DFT results

When orthorhombic RuIrO4 (Cmmm, no. 65) is calculated with PBEsol+DMFT at 600 K, paramagnetic, the DMFT mass enhancement 1/Z is 1.26, the electronic specific heat coefficient γ per formula unit from dynamical mean-field theory is 11.2 mJ/(mol K²), the instantaneous local moment (DFT+DMFT) is 1.505 μ_B, the long-time μ_loc (DMFT) is 0.35 μ_B and the charge gap of the paramagnetic DMFT solution is 0.0 eV.
We ran PBEsol+DMFT at 600 K, paramagnetic on La3NiBSe7 (P63) (double counting: following, bands: pbesol, kelvin: 600) and found that its DMFT mass enhancement 1/Z is 2.12, its electronic specific heat coefficient γ per formula unit from dynamical mean-field theory is 11.9 mJ/(mol K²), its largest long-lived local moment along one axis in paramagnetic DMFT is 0.74 μ_B and its largest DMFT instantaneous on-site magnetic moment (z component) is 1.18 μ_B.